When Al3As3Ga4P4 (space group Imm2) is calculated with DFT-LDA, the volume of the unit cell is 584.1 Å³ and the number of atoms in the cell is 28.
When AsLaRu2Si (space group I4mm) is calculated with DFT (PBEsol), the volume of the unit cell (10 atoms) is 176.9 Å³ and the volume per atom is 17.69 Å³.
When Pb2VO4 (space group I4/mmm) is calculated with r2SCAN meta-GGA, the volume of the unit cell is 189.3 Å³ and the number of formula units Z is 2.
We ran r2SCAN meta-GGA on Au2Ce3Sb3 (space group P63/mmc) and found that its volume of the unit cell is 454.4 Å³ and its number of formula units Z is 2.
We ran DFT (PBEsol) on α-cristobalite GeO2 (space group P41212) and found that its volume of the unit cell (Z = 4) is 178.2 Å³.
When ordered Hf0.5Ti0.5Ge (space group R-3m) is calculated with SCAN, the volume of the unit cell (hexagonal axes, 12 atoms) is 217.1 Å³.
We ran PBE0 on X2-O5SiY2 (space group C2/c) and found that its volume of the unit cell is 860.2 Å³, its number of formula units Z is 8 and its volume per atom is 13.44 Å³.
When C18H8N4O2 (space group C2/m) is calculated with HSE06+D3, the volume of the unit cell (Z = 2) is 631.0 Å³.